Simulation summary

La3MnAl3Sn2 [P-62m]
functional: r2SCAN with spin–orbit coupling
La orbital moment for magnetization along the a axis: 0.000 Bohr magnetons

cubic V-Cr-Co-Ga compound VCrCoGa [F-43m]
functional: r2SCAN with spin–orbit coupling
Co orbital moment for magnetization along the a axis: -0.028 Bohr magnetons

orthorhombic La2Co2SnC (lanthanum cobalt tin carbide) [Immm]
functional: r2SCAN with spin–orbit coupling
Co orbital magnetic moment (spin quantization axis along b): 0.065 Bohr magnetons
Co orbital moment for magnetization along the a axis: 0.058 Bohr magnetons

tetragonal Fe-Ni-Pd compound FeNi3Pd12 [P4/mmm]
functional: r2SCAN with spin–orbit coupling
m_orb(Fe) for M ∥ c: 0.054 Bohr magnetons
Fe orbital moment for magnetization along the a axis: 0.053 Bohr magnetons

δ-HgTi3 [Pm-3m]
functional: r2SCAN with spin–orbit coupling
Ti orbital moment for magnetization along the a axis: -0.003 Bohr magnetons

thiospinel CoNi2S4 [Fd-3m]
functional: r2SCAN with spin–orbit coupling
Ni orbital moment for magnetization along the a axis: 0.037 Bohr magnetons
Co orbital moment for magnetization along the a axis: 0.075 Bohr magnetons

orthorhombic Mg-Co-Ni compound MgCoNi14 [Amm2]
functional: r2SCAN with spin–orbit coupling
m_orb(Co) for M ∥ c: 0.078 Bohr magnetons

tetragonal Fe-Rh-Ga compound FeRhGa2 [P4/mmm]
functional: r2SCAN with spin–orbit coupling
m_orb(Rh) for M ∥ c: 0.005 Bohr magnetons